Calculated properties

[r2SCAN+U] Ti4Ba3O9 (C2): volume of the conventional unit cell (Z = 2) = 433.0 Å³, volume per atom = 13.53 Å³
[r2SCAN meta-GGA] La2S2Te (I4/mmm): volume of the conventional unit cell (10 atoms) = 306.3 Å³, volume per atom = 30.63 Å³